| Compound | Symmetry | Theory | Electron effective mass m_n* (density of states) [mₑ] | Conduction-band effective DOS at 300 K [cm^-3] | Splitting between the lowest and second-lowest conduction bands [eV] | Hole effective mass m_p* [mₑ] | m*_DOS,h [mₑ] | 300 K effective density of valence-band states N_V [cm^-3] |
|---|---|---|---|---|---|---|---|---|
| KNa2AuO2 | Pnnm | r2SCAN meta-GGA | 2.7 | 1.1e+20 | 0.15 | 12 | 17 | 1.7e+21 |